Calculated properties

1. trigonal TlAl(SO<sub>4</sub>)<sub>2</sub> [No. 164]: r²SCAN E above hull 36 meV/atom, energy of cohesion 4.68 eV atom⁻¹, mass per unit volume 4.06 g cm⁻³, SOC-corrected formation energy -1.806 eV atom⁻¹
2. orthorhombic InBF<sub>4</sub> [No. 62]: r²SCAN Bader partial charge averaged over In sites 0.99 e, Bader partial charge averaged over B sites 2.52 e, Bader partial charge averaged over F sites -0.88 e
3. orthorhombic Ir<sub>2</sub>Pt [No. 63], Zn incorporated on the Pt sublattice (ZnPt), substituted fraction x = 1/12: r2SCAN+rVV10 (remark: doubtful: it includes the strain energy of another functional's geometry) ΔE<sub>sub</sub> -0.61 eV
4. rhombohedral K<sub>7</sub>CaLu<sub>2</sub>B<sub>15</sub>O<sub>30</sub> [No. 155]: HSE calculated band gap 6.20 eV
5. trigonal Sc<sub>10</sub>Ge<sub>6</sub>C [No. 162]: r²SCAN real part of the relative permittivity at 633 nm 6.0, imaginary part of the relative permittivity at 633 nm 16
6. orthorhombic Y<sub>3</sub>Au<sub>2</sub>Ga<sub>3</sub> [No. 63]: r²SCAN unscreened plasma energy of the conduction electrons 3.17 eV, minimum unscreened ħω_p over polarizations 2.29 eV, first (lowest) plasmon energy 13.48 eV, plasmonic figure of merit −ε′/ε″ at 633 nm 0.26, solar absorptance of an opaque sample 45 %, VLT (10 nm film) 35 %
7. monoclinic MnPdAsO<sub>6</sub> [No. 15]: HSE high-frequency dielectric constant 6.45, refractive index (RI) 2.54, optical anisotropy Δn 0.342, reflectivity below the band gap 0.189, electronic contribution to the polarizability 14.0 Å³ per formula unit
8. SrPdSnGe2 [I4mm], (101) surface, ending in half a plane of Sr over Ge: r²SCAN mean surface energy γ 0.83 J/m², average of the principal surface stresses (mean of both faces, tension positive) 1.0 N/m
9. orthorhombic YThCrCoSi<sub>4</sub> [No. 59], (112) face: r²SCAN surface energy γ 1.52 J/m²
10. trigonal Ga<sub>3</sub>SbN<sub>3</sub>As [No. 156]: SCAN+rVV10 calculated band gap 0.00 eV
11. orthorhombic Mg<sub>5</sub>Ag<sub>6</sub>Ge [No. 71]: r²SCAN worst-axis ρ<sub>0λ</sub> 17.1 ×10⁻¹⁶ Ω m²
12. cubic ordered Mg<sub>0.75</sub>Hg<sub>0.25</sub>S [No. 215]: GGA-PBEsol (remark: without LO-TO splitting) highest optical phonon frequency at Γ 345 1/cm
13. cubic BiSb<sub>4</sub>S<sub>8</sub> [No. 216]: r2SCAN+rVV10 reflection dip wavelength λ<sub>dip</sub> 410 nm, reflectance at the dip minimum 31 %
14. trigonal AgCuOsCl<sub>6</sub> [No. 163]: r²SCAN per-atom electron population of the occupied Ag(4d) states 9.9, normalized first moment of the occupied Ag 4d projected density of states about the VBM -2.96 eV, per-atom electron population of the occupied Cu(3d) states 9.6, normalized first moment of the occupied Cu 3d projected density of states about the VBM -1.67 eV, per-atom electron population of the occupied Os(5d) states 6.3, normalized first moment of the occupied Os 5d projected density of states about the VBM -3.05 eV
15. cubic TiRhIrCu [No. 216]: r²SCAN formation energy from the elements -0.55 eV atom⁻¹
16. tetragonal Mo<sub>2</sub>B: r²SCAN real part of the relative permittivity at 633 nm 7.3, imaginary part of the relative permittivity at 633 nm 27